Calculated properties

Within r2SCAN+rVV10, Eu₂HIF₂ (space group P3̄m1) is found to have a magnetization M of 2.33 Bohr magnetons per atom.